Computed values

compound; space group; system; theory; remark; workfunction [eV]; measured
MgGa₂; -; (0001)-oriented film, ca. 10 Å thick, outermost gallium exchanged for aluminum; TASK; doubtful; 4.51; -
AuCu3-type LuGa₃; -; (111) slab; PBEsol; -; 4.17; -
AgSnSb; F-43m; (110) surface, 7.1 Å film; LDA; doubtful; 4.56; -
Mg₂Ga; No. 194; (0001) slab, film thickness 14.4 Å; HSE06; doubtful; 3.81; -
MoSi2-type Au₂Al; No. 139; (110) slab, Au₂Al-terminated, with Au₂Al beneath; r2SCAN; -; 4.80; -
Mn₃CoAl₄; No. 123; (100) slab, terminated by a half-occupied layer of Al, with Mn₃Co beneath; r2SCAN; -; 4.12; -
Sc₂Ru₃In; No. 164; (101̄1) slab; r2SCAN; -; 3.82; -
Cu2CdIn2Se5; Cm; (100) surface, ending in CdSe over In; r2SCAN+rVV10; -; 3.32; -
CaIr2B2; Fddd; (011) surface; r2SCAN+rVV10; -; 3.37; -
V₃Mn₃Fe₄Si₂C₂; No. 216; (100) slab; r2SCAN; -; 3.82; -
BeZrTe; No. 164; (0001) slab; r2SCAN+rVV10; -; 5.20; -
Hf₂Ge; No. 140; (101) slab, film thickness 6.1 Å; r2SCAN; -; 3.41; -
ordered Mg₀.₅Cd₀.₅; No. 51; (001) slab, Mg-terminated, with Cd beneath; r2SCAN; -; 3.72; -
ZrPd₂; No. 139; (112) slab; r2SCAN; -; 3.88; -
CuSe₂; No. 194; (0001) slab, film thickness 9.7 Å; PBEsol; -; 5.95; -
NiAs-type MoN; -; (0001) slab, N-terminated, with Mo beneath; r2SCAN; -; 6.85; MoN (phase not stated): work function 5.33 eV (capacitor top electrode material)